Formula, Symmetry, Case, Method, Remark, Result
PtTeI2, P21/m, -, SCAN+rVV10, -, electron effective mass m* 0.43 m₀
TaVO4, P21/c, "(001) surface plane, top layer 2 O, then TaV, from the bulk band edges", r2SCAN+U, -, CBM depth below vacuum 4.38 eV
Ag3Cu3P2S8, P1, "(011) surface plane, top layer Ag, then S and CuS, from the bulk band edges", HSE06, -, CBM depth below vacuum 3.46 eV
La2Rh2PtSi3, Amm2, -, r²SCAN, -, bulk modulus B0 136 GPa
SrY2Se3, Immm, -, r2SCAN+rVV10, -, modulus of elasticity in shear 41.2 GPa; Young's modulus 104 GPa; Poisson's ratio 0.26; volumetric mass density 5.48 g cm⁻³; inverse volume compressibility 72.0 GPa; A^U 1.9
MnRh2Cu, P4/mmm, -, r²SCAN, -, CIELAB lightness L* 83; redness (a*) 0.00; b* (CIELAB color) -2; colour coordinate C* (CIELAB) 2
FeCo2Ni, Cmme, -, r²SCAN, -, average atomic basin volume of iron from Bader analysis 10.4 Å³; average atomic basin volume of cobalt from Bader analysis 11.1 Å³; average atomic basin volume of nickel from Bader analysis 11.4 Å³
HfCo4Ir, F-43m, -, r²SCAN, -, fractional change in magnetic moment per fractional change in volume 0.68; inverse volume compressibility 223 GPa
Ba2BiTaO6, C2/m, +0.75% uniaxial strain along [001], PBEsol, -, V/N 15.6 Å3/atom
K3LiU3S8, R-3m, -, r2SCAN+rVV10, -, K 3p PDOS per atom integrated over occupied states 6.0; centre of gravity of the occupied K 3p states with respect to the top of the valence band -14.30 eV; U 6d PDOS per atom integrated over occupied states 2.4; U 5f PDOS per atom integrated over occupied states 2.9; centre of gravity of the occupied U 5f states with respect to the top of the valence band -0.99 eV; S 3p PDOS per atom integrated over occupied states 4.7
B2 cadmium(II) oxide, -, hole transport, r2SCAN + spin-orbit coupling, "The undoped crystal's own electrons and holes change the coefficient by 10 μV/K or more up to 10²¹ per cm³ at 300 K, up to 10²¹ at 600 K and up to 10²¹ at 900 K, and the second set's often at heavier doping and lower temperature too. Those values hang on the overlap, and on giving electrons and holes the same relaxation time. r2SCAN can close a real gap. HSE06 gives these bands no gap", Seebeck coefficient at 900 K and a carrier concentration of 1e+18 cm⁻³ 6 μV K⁻¹; Seebeck coefficient at 900 K and a carrier concentration of 1e+19 cm⁻³ 7 μV K⁻¹; Seebeck coefficient at 900 K and a carrier concentration of 1e+20 cm⁻³ 17 μV K⁻¹; Seebeck coefficient at 900 K and a carrier concentration of 1e+21 cm⁻³ 83 μV K⁻¹
CaMgPt2P2, Pmc21, -, r²SCAN, -, DOS(EF) 0.16 per eV per atom
BaMg2Cu, Cmcm, -, r²SCAN, -, unscreened Drude plasma frequency ħω_p 3.62 eV; minimum Drude plasma frequency over polarization directions 2.61 eV; position of the lowest plasmon resonance 8.92 eV; −ε1/ε2 at 633 nm 0.20; solar energy absorption of an opaque layer 35 %; daylight transmittance of a 10 nm film 24 %
AgMg2InTe4, I-42m, -, HSE06 + spin-orbit coupling, -, intrinsic Seebeck coefficient along the a axis at 900 K -597 μV K⁻¹; intrinsic Seebeck coefficient along the c axis at 900 K -535 μV K⁻¹
Mg5P8, C2/m, -, AFQMC on cohesion (against r2SCAN), -, cohesive energy correction ΔE_coh from AFQMC 0.04 eV per atom
ilmenite zinc metastannate, -, Ni(Sn) center, HSE06, -, acceptor ionization energy (0/-) 1.87 eV; E_CBM - E(0/-) 1.49 eV; E(-/2-) - E_VBM 2.20 eV; E_CBM - E(-/2-) 1.15 eV